DFT results

When a CaSnO3(110) slab (Imma) (outermost layer a half-occupied layer of CaO, subsurface O) is calculated with DFT (r2SCAN), the filled surface-state position with respect to the VB maximum is 0.65 eV, the energy separation of unfilled surface states below the conduction-band bottom is 0.19 eV and the mean in-plane tensile surface stress is 1.1 N/m.
We ran r2SCAN+U on the (10-14) surface of KCrO2 (R-3m) (ending in O over KCr) and found that its filled surface-state position with respect to the VB maximum is 0.15 eV and its mean in-plane tensile surface stress is 1.6 N/m.
When a LiTa3O8(22-1) slab (C2/c) (outermost layer O, subsurface O, 2 O, O, O and LiTa3) is calculated with DFT (r2SCAN), the filled surface-state position with respect to the VB maximum is 0.44 eV and the mean in-plane tensile surface stress is 1.2 N/m.
We ran DFT (r2SCAN) on a monoclinic BaSi2O5(100) slab (outermost layer a half-occupied layer of O, subsurface a half-occupied layer of SiO, a half-occupied layer of SiO, a half-occupied layer of O and O) and found that its filled surface-state position with respect to the VB maximum is 1.17 eV and its mean in-plane tensile surface stress is -0.7 N/m.
We ran DFT (r2SCAN) on a BaCuTeF(101) slab (P4/nmm) (outermost layer Te, subsurface CuF) and found that its filled surface-state position with respect to the VB maximum is 0.11 eV and its mean in-plane tensile surface stress is 0.7 N/m.
We ran r2SCAN+U on the (010) surface plane of α-VO(TeO3) (outermost layer O, subsurface V, Te and O) and found that its filled surface-state position with respect to the VB maximum is 0.89 eV and its mean in-plane tensile surface stress is -0.5 N/m.
When a GaNb3O9(110) slab (Pmc21) (outermost layer 2 O, subsurface Ga and O) is calculated with DFT (r2SCAN), the filled surface-state position with respect to the VB maximum is 0.31 eV and the mean in-plane tensile surface stress is -1.7 N/m.
We ran r2SCAN+U on a NaVSi2O6 pyroxene(11-1) slab (outermost layer NaO, subsurface Si) and found that its filled surface-state position with respect to the VB maximum is 0.53 eV and its mean in-plane tensile surface stress is -0.2 N/m.
We ran DFT (r2SCAN) on a HgBeSe2(101) slab (I-42d) (outermost layer a half-occupied layer of Se, subsurface Hg) and found that its filled surface-state position with respect to the VB maximum is 0.65 eV and its mean in-plane tensile surface stress is 0.0 N/m.
When a SrB4S7(010) slab (Pmn21) (outermost layer 2 S, subsurface SrB2S) is calculated with DFT (r2SCAN), the filled surface-state position with respect to the VB maximum is 0.56 eV, the energy separation of unfilled surface states below the conduction-band bottom is 0.45 eV and the mean in-plane tensile surface stress is 0.1 N/m.
We ran r2SCAN+U on a V(PO4)F(011) slab (P-1) (outermost layer O, subsurface F and PO) and found that its filled surface-state position with respect to the VB maximum is 0.15 eV and its mean in-plane tensile surface stress is 1.6 N/m.
We ran DFT (r2SCAN) on a Sr3CaCu4O8(111) slab (Pmmm) (outermost layer a half-occupied layer of SrO, subsurface CuO, SrO, CuO and CaO) and found that its filled surface-state position with respect to the VB maximum is 0.12 eV and its mean in-plane tensile surface stress is 0.4 N/m.
We ran r2SCAN+U on a ZnNiP4O12(100) slab (C2/c) (outermost layer O (out of PO), subsurface a half-occupied layer of Ni, O, P (out of PO) and O) and found that its filled surface-state position with respect to the VB maximum is 1.01 eV, its energy separation of unfilled surface states below the conduction-band bottom is 1.24 eV and its mean in-plane tensile surface stress is 0.6 N/m.
When the (010) surface of LiSrP3O9 (P-1) (ending in O over O, O and P) is calculated with DFT (r2SCAN), the filled surface-state position with respect to the VB maximum is 0.61 eV and the mean in-plane tensile surface stress is 0.9 N/m.
When a LaInWO6(10-12) slab (P-31c) (outermost layer O, subsurface 2 O) is calculated with DFT (r2SCAN), the filled surface-state position with respect to the VB maximum is 0.38 eV and the mean in-plane tensile surface stress is 1.1 N/m.